At the r2SCAN+rVV10 level, C10H12N2O4S in P-1 shows an energy separation between the two highest valence bands of 0.11 eV.
According to r2SCAN, CsNaU2O7 in No. 123 has an energy separation between the two highest valence bands of 0.21 eV.
At the r2SCAN+rVV10 level, C16H20O3 in No. 2 shows an energy separation between the two highest valence bands of 0.16 eV.
According to r2SCAN, Ca5TiSn4(BO3)10 in No. 2 has an energy separation between the two highest valence bands of 0.00 eV.
At the r2SCAN+rVV10 level, C4H9N4Sb in No. 2 shows an energy separation between the two highest valence bands of 0.03 eV.
At the r2SCAN level, BaTa2O6 (barium metatantalate) in No. 123 shows an energy separation between the two highest valence bands of 0.00 eV.
At the r2SCAN+rVV10 level, TeSeO in P21/m shows an energy separation between the two highest valence bands of 0.34 eV.
According to r2SCAN+rVV10, H3PO3 in No. 33 has an energy separation between the two highest valence bands of 0.00 eV.
According to r2SCAN+rVV10, C13H14Cl2N2Zn in No. 11 has an energy separation between the two highest valence bands of 0.00 eV.
According to r2SCAN+rVV10, Rb8Au2O3 in No. 12 has an energy separation between the two highest valence bands of 0.00 eV.
According to r2SCAN, Li2Ti2CoRhSn2 in No. 115 has an energy separation between the two highest valence bands of 0.06 eV.
According to r2SCAN, Pb3Zn3V2TeO14 in P321 has an energy separation between the two highest valence bands of 0.00 eV.
At the r2SCAN+rVV10 level, C30H32N2O2S2Si2 in No. 2 shows an energy separation between the two highest valence bands of 0.19 eV.
According to r2SCAN+rVV10, K2InP2S7 in No. 12 has an energy separation between the two highest valence bands of 0.03 eV.
According to r2SCAN, Zn2GaV3O11 in No. 2 has an energy separation between the two highest valence bands of 0.01 eV.
At the r2SCAN+rVV10 level, Ba6BiAs2P in No. 14 shows an energy separation between the two highest valence bands of 0.00 eV.
At the r2SCAN level, RbLiMo3O10 in No. 62 shows an energy separation between the two highest valence bands of 0.00 eV.
At the r2SCAN+rVV10 level, C7H8AuBrN2 in No. 2 shows an energy separation between the two highest valence bands of 0.05 eV.
At the r2SCAN level, RbZn4SbO7 in No. 186 shows an energy separation between the two highest valence bands of 0.00 eV.
According to r2SCAN, Ag3Sc3TiSe8 in R-3m has an energy separation between the two highest valence bands of 0.00 eV.
At the r2SCAN+rVV10 level, C8H5BrCl3N3 in No. 11 shows an energy separation between the two highest valence bands of 0.00 eV.
According to r2SCAN, K3LuSb2O6 in No. 164 has an energy separation between the two highest valence bands of 0.67 eV.
At the r2SCAN level, Bi2WO6 (BWO) in No. 12 shows an energy separation between the two highest valence bands of 0.03 eV.
At the r2SCAN+rVV10 level, Sr2SiSe2S2 in P21/m shows an energy separation between the two highest valence bands of 0.06 eV.
At the r2SCAN level, La3Zn2Sb3O14 in R-3m shows an energy separation between the two highest valence bands of 0.00 eV.
According to r2SCAN, ZnSbBO5 in No. 15 has an energy separation between the two highest valence bands of 0.24 eV.
At the r2SCAN+rVV10 level, Ba2YGaTe5 in No. 36 shows an energy separation between the two highest valence bands of 0.01 eV.
According to r2SCAN, CsGaO2 in No. 61 has an energy separation between the two highest valence bands of 0.00 eV.
At the r2SCAN level, NaTiVO5 in C2/c shows an energy separation between the two highest valence bands of 0.00 eV.
According to r2SCAN, Ca6AsP2N in No. 14 has an energy separation between the two highest valence bands of 0.00 eV.
According to r2SCAN+rVV10, Rb2LiScBr6 in Fm-3m has an energy separation between the two highest valence bands of 0.00 eV.
At the r2SCAN+rVV10 level, GaBr3 in P21/c shows an energy separation between the two highest valence bands of 0.00 eV.